monoclinic Ba2PbO3 [P21/c], wavelength: 355, thickness: 2000, diameter: 50, bias: 3, gap: HSE06, bands: semilocal, electron mobility: 6, hole mobility: 1 | a photodiode's simulation (drift-diffusion from r²SCAN and HSE06, with an input set by hand) (remark: with an input set by hand) | photodiode cut-off frequency 0.14 GHz | quantum efficiency η at λ = 355 nm 76 % | efficiency-bandwidth product 0.11 GHz | saturation photocurrent density 71.8 A/cm²
RhAsS [P213] | a photodiode's simulation (drift-diffusion, with HSE06's gap and AMSET on r²SCAN's bands) (remark: for evenly absorbed light, since the calculation absorbs none) | photodiode cut-off frequency 3.31 GHz | saturation photocurrent density 928.5 A/cm²